formula  symmetry  method  result
LaCo₂B₂N  I4/mmm  r²SCAN  mean Bader basin volume (La) 17.6 Å³; mean Bader basin volume (Co) 11.8 Å³; mean Bader basin volume (B) 6.6 Å³; mean Bader basin volume (N) 11.8 Å³
Ag₇BiSe₆  R3  r²SCAN  mean Bader basin volume (Ag) 20.2 Å³; mean Bader basin volume (Bi) 22.9 Å³; mean Bader basin volume (Se) 27.8 Å³
ordered W₀.₅Mo₀.₅B  Pmc2₁  r²SCAN  mean Bader basin volume (W) 13.0 Å³; mean Bader basin volume (Mo) 12.3 Å³; mean Bader basin volume (B) 8.0 Å³
TaO2  P21/c  r²SCAN  mean Bader basin volume (Ta) 10.3 Å³; mean Bader basin volume (O) 12.3 Å³
Mn₃Pd₂Te₈  C2/m  r²SCAN+rVV10  mean Bader basin volume (Mn) 12.6 Å³; mean Bader basin volume (Pd) 18.1 Å³; mean Bader basin volume (Te) 32.3 Å³
MnFeB2  Pmn21  r²SCAN  mean Bader basin volume (Mn) 8.8 Å³; mean Bader basin volume (Fe) 9.0 Å³; mean Bader basin volume (B) 7.6 Å³
Ce₃ReN₆  Cmc2₁  r²SCAN  mean Bader basin volume (Ce) 17.3 Å³; mean Bader basin volume (Re) 13.0 Å³; mean Bader basin volume (N) 14.8 Å³
YMgPt2  P4/mmm  r²SCAN  mean Bader basin volume (Y) 13.3 Å³; mean Bader basin volume (Mg) 5.8 Å³; mean Bader basin volume (Pt) 27.7 Å³
PdPt₆Sn  P4/mmm  r²SCAN  mean Bader basin volume (Pd) 13.9 Å³; mean Bader basin volume (Pt) 16.5 Å³; mean Bader basin volume (Sn) 13.0 Å³
NaMgIrO₄  Imma  r²SCAN  mean Bader basin volume (Na) 8.7 Å³; mean Bader basin volume (Mg) 4.8 Å³; mean Bader basin volume (Ir) 12.2 Å³; mean Bader basin volume (O) 14.8 Å³
Cs3Sr2Br7  I4/mmm  r²SCAN+rVV10  mean Bader basin volume (Cs) 43.2 Å³; mean Bader basin volume (Sr) 18.3 Å³; mean Bader basin volume (Br) 45.9 Å³
ordered PbZr₀.₈Ti₀.₂O₃  P1  r²SCAN  mean Bader basin volume (Pb) 20.8 Å³; mean Bader basin volume (Zr) 10.1 Å³; mean Bader basin volume (Ti) 7.1 Å³; mean Bader basin volume (O) 13.5 Å³